compound, space group, system, method, result
Ti₂Ni₂AlSb, #122, -, HSE06 with spin–orbit coupling, intrinsic electrical conductivity divided by the relaxation time at 600 K 0.0095 ×10¹⁸ per Ω m s; intrinsic electrical conductivity divided by the relaxation time at 900 K 0.21 ×10¹⁸ per Ω m s
Mg₂CoGe₂, #12, -, r²SCAN, resistivity–mean free path product along the worst axis 36.3 ×10⁻¹⁶ Ω m²
La₂Au₃InGe₄, #115, -, r²SCAN, shortest Au–Ge distance 2.49 Å; shortest In–Ge distance 2.73 Å; shortest La–Ge distance 3.39 Å
C₁₆H₁₂BrNO, #2, -, HSE06, computed direct band gap 3.63 eV; computed fundamental gap including spin–orbit effects 3.63 eV
Fr2Rb3AtO6, C2/m, -, r²SCAN, electron effective mass at 3° from the normal to the ab plane 0.54 m_0; electron mass parallel to the b-axis 0.59 m_0; electron effective mass along a direction 3° from [100] 0.68 m_0
K₂NiN₂H₂, #12, start: HSE06, spin-polarised G0W0 from HSE06 (with r2SCAN+U's spin-orbit coupling added), E_g (HSE06+G0W0+SOC) 3.95 eV; exchange splitting of the conduction band minimum from G0W0 on top of HSE06 including spin-orbit coupling 0.00 eV; offset of the lowest unoccupied d level above the conduction band edge from HSE06-based G₀W₀ including spin-orbit coupling 0.00 eV
Sc6Ru5Ag, P-3m1, -, "phonons alone in r2SCAN, at 300 K", r2SCAN electron mean free path at 300 K 14.2 nm
Cu3Ag3Al2, Pmm2, 1 + 1 superlattice, PBEsol, electronic density of states near the Fermi level (within about 0.4 eV) 0.309 states/eV per atom; VRH shear modulus G 42.93 GPa; VRH Young's modulus 116.2 GPa; max. Γ phonon freq. (computed cell) 295.1 1/cm; Poisson's ratio ν_H in the Hill approximation 0.353; polycrystalline longitudinal elastic wave velocity v_l 4.768 km/s